1. Co₅Ge in #164: r2SCAN meta-GGA modulus of rigidity (G) 87 GPa, modulus of elasticity 226 GPa
2. szomolnokite (FeSO4·H2O) in C2/c, at 300 K: r2SCAN+U percentage ratio of third-order to harmonic forces under classical thermal sampling 15
3. Ti₄Co₈Ga₃Ge in #166: r2SCAN meta-GGA stiffness coefficient c11 337 GPa, stiffness coefficient c12 117 GPa, stiffness coefficient c13 92.6 GPa, stiffness coefficient c33 361 GPa, stiffness coefficient c44 85.8 GPa, stiffness coefficient c14 33.8 GPa
4. LuTa3O9 in Pnma, at 300 K: r2SCAN meta-GGA percentage ratio of third-order to harmonic forces under classical thermal sampling 12, percentage contribution of four-phonon processes to the scattering of heat-carrying phonons 6, coherences' conductivity κC as a percentage of total lattice thermal conductivity 17
5. Nd₂MgFeO₆ in #14: r2SCAN+U VB1–VB2 splitting in the spin channel of the VBM 0.00 eV
6. Ti₃Co₅Al₂ in #123: WC density of states within about 0.2 eV of the Fermi energy 0.767 states/eV per atom, near-EF spin polarization 10.49 %, largest single-site spin moment (m_max) 0.777 Bohr magnetons
7. Ge₃O₄ in #135, O monovacancy, 8g site at (0.33, 0.83, 0.25): r2SCAN with HSE06 band edges (remark: further charges may be stable) zero-phonon line energy E_ZPL for capture of an electron by the defect with charge +1 2.04 eV, E_rel (e⁻ capture at q = +1) 1.00 eV, ⟨ħω⟩ (e⁻ capture, initial q = +1) 37 meV, lower limit on the Huang–Rhys factor for electron capture by a center of charge +1 27.5, classical energy barrier to non-radiative electron capture by the defect in charge state +1 0.27 eV, luminescence band maximum for radiative capture of an electron by the defect with charge +1 1.04 eV
8. K₃AgPb₂O₆ in #12: HSE06 hybrid DFT theoretical bandgap energy 1.28 eV
9. TaCo₂Cu in #71: r2SCAN meta-GGA volume per atom 12.1 A^3/atom
10. Fe₂RhPt in #65: r2SCAN meta-GGA total magnetic moment per atom 0.00 Bohr magnetons per atom
11. InSiPS in #160: TASK theoretical bandgap energy 1.40 eV
12. LaRhIrGe₂ in #119: r2SCAN meta-GGA imaginary part of the dielectric constant due to interband transitions at 3 eV 14, imaginary part of the dielectric constant due to interband transitions at 5 eV 9.0
13. ordered ZrIn₀.₅Al₀.₅ in #123: HISS incompressibility 107 GPa
14. CeSe₂S in #11: r2SCAN+rVV10 average Bader charge of Ce 1.87 e, average Bader charge of Se -0.40 e, average Bader charge of S -1.07 e
15. Rb₃TbY₂Te₆ in #12: r2SCAN+rVV10 conduction-band effective mass 0.50 mₑ
16. C₅H₅AuClNO in #2: r2SCAN+rVV10 energy above the hull (EAH) 332 meV per atom, cohesion energy 4.66 eV/atom, theoretical density 3.16 g/cm^3, E_form (SOC) -0.157 eV/atom